Calculated properties

Within r²SCAN, Te_Cl (site 1 of 3) in orthorhombic CsAlCl4 (No. 62) (1 in 32) is found to have a total spin magnetic moment of the cell of 1 μ_B and a max. atomic spin moment ms of 0.457 μ_B.
Cd5OS4 (I-4m2) was studied in r²SCAN, where its high-frequency dielectric constant ε∞ (r2SCAN) equals 5.72.